{"compound": "orthorhombic FeSe2(101) on cubic BaSnO3(110), coincidence cell 2", "method": "r2SCAN+rVV10", "work of separation [J/m²]": 1.25, "d_min (film–substrate) [Å]": 1.95, "interface dipole Δ [eV]": 0.110}
{"compound": "face-centered cubic Pt(111) on cubic Y2Ti2O7(110)", "method": "r2SCAN+rVV10", "remark": "this method failed a lab check: work of separation", "work of separation [J/m²]": 0.993}
{"compound": "CsCl-type PrMg(110) on B1 CdO(100)", "method": "r2SCAN+rVV10", "remark": "this method failed a lab check: work of separation", "work of separation [J/m²]": 2.92}
{"compound": "tetragonal AgLaOS(001) on hexagonal perovskite Ba5Ta4O15(0001)", "method": "r2SCAN+rVV10", "work of separation [J/m²]": 0.93, "d_min (film–substrate) [Å]": 2.35, "interface dipole Δ [eV]": 1.77}